Calculated properties

crystal, space group, system, theory, result
Ca2PO3N, Pnma, XPS P 2p3/2 signal, HSE06 hybrid DFT, electron binding energy with the valence band edge E_v taken as zero 130.55 eV
Ga4Sb3As, P-43m, XPS As 3d5/2 signal, HSE06 hybrid DFT, electron binding energy with the valence band edge E_v taken as zero 40.46 eV
rock-salt PbTe, Fm-3m, Pb 4f7/2 core level, HSE06 hybrid DFT, electron binding energy with the valence band edge E_v taken as zero 135.78 eV
Ba3WO6 (tribarium tungstate), Fm-3m, XPS W 4f7/2 signal, HSE06 hybrid DFT, electron binding energy with the valence band edge E_v taken as zero 32.38 eV
calcium ferrite-type strontium indium oxide, -, "XPS O 1s signal, reference: IrO2, in space group 136", r2SCAN meta-GGA, electron binding energy with the valence band edge E_v taken as zero 527.69 eV; core-electron binding energy shift (ΔCEBE) -2.31 eV; initial-state contribution to the binding energy shift -3.65 eV; screening contribution to ΔE_B 1.34 eV
BiS2, C2/m, Bi 4f7/2 core level, HSE06 hybrid DFT, electron binding energy with the valence band edge E_v taken as zero 156.23 eV
CdMgTe2, I-42d, "XPS Te 3d signal, reference: NiTe2, in space group 164", r2SCAN meta-GGA, electron binding energy with the valence band edge E_v taken as zero 571.73 eV; core-electron binding energy shift (ΔCEBE) -0.89 eV; initial-state contribution to the binding energy shift -2.06 eV; screening contribution to ΔE_B 1.17 eV
Cd8Te7Se, F-43m, XPS Cd 3d5/2 signal, HSE06 hybrid DFT, electron binding energy with the valence band edge E_v taken as zero 402.11 eV